Crystal & Symmetry & Case & Functional & Remark & Result \\
\hline
Ti6MnCu4Cd2 & I4/mmm & - & r²SCAN & - & elastic shear modulus 52 GPa; modulus of elasticity in tension 136 GPa \\
NaAl(CO3)(OH)2 & Imma & - & r²SCAN & - & phonon free energy at 50 K 142 meV per atom; phonon free energy at 100 K 141 meV per atom; phonon free energy at 200 K 135 meV per atom; phonon free energy at 298 K 124 meV per atom; phonon free energy at 600 K 64 meV per atom; phonon free energy at 1000 K -62 meV per atom \\
K$_{2}$AcPuTe$_{4}$ & P2/m & - & r2SCAN+rVV10 & - & heat of formation -1.60 eV per atom \\
amorphous HfAl2O5 & - & interstitial C, mean over sites & HSE06 & this method missed its lab check; a learned potential made the glass; only 2 of 6 sites gave a value & E$_{t}$ − E$_{V}$, vertical transition 0 → -1 5.25 eV; vertical defect level below E$_{c}$, charge state 0 to -1 0.61 eV \\
VCl$_{3}$ & R$\bar{3}$ & - & PBE+U & - & spin moment at the V site 1.77 μ_B \\
SrAu10Zn2 & Fmmm & - & r²SCAN & - & CIE L* 88; CIELAB red-green coordinate a* -2; colour coordinate b* 12; CIELAB chroma 12 \\
CaLa5Se8 & I-4 & - & r²SCAN & - & elastic shear modulus 29 GPa; modulus of elasticity in tension 75 GPa \\
Heusler Co$_{2}$TaGa & - & u: 7.3, j: 1.25, double counting: fixed, bands: r2scan, kelvin: 600 & r2SCAN+DMFT at 600 K with U = 7.3 eV, J = 1.25 eV and a fixed double counting, paramagnetic & - & paramagnetic DMFT band gap 0.0 eV; largest PM-state long-lived site magnetic moment along one axis calculated with DMFT 0.59 μ_B; largest single-axis instantaneous local moment from dynamical mean-field theory 1.506 μ_B \\